crystal	symmetry	theory	remark	result	observed
cubic Ag3VTe4	P-43m, #215	r2SCAN and r2SCAN+rVV10	signs depend on the cell's orientation	ions' part of the Pockels coefficient (r41) -0.44 pm/V	-
lead sulfide (110)/bismuth oxyselenide (103)	-	r2SCAN+rVV10	-	work of separation 0.68 J/m²; shortest distance across 2.34 Å; interface dipole -0.13 eV	-
orthorhombic LiBr·H2O	Cmcm, #63	DFT (r2SCAN)	-	field gradient Vzz (O) -14.0 ×10²¹ V/m²; field gradient's asymmetry (O) 0.76; quadrupole coupling size (O) 8.64 MHz; highest NQR line (O) 2.38 MHz; field gradient Vzz (H) 3.69 ×10²¹ V/m²; field gradient's asymmetry (H) 0.12	-
monoclinic AlSeCl	C2/m, #12	r2SCAN+rVV10	-	energy above hull 7 meV/atom; cohesive energy 3.96 eV/atom; density 3.01 g/cm³	AlSeCl (monoclinic, P21/m): density = 2.43 g/cm³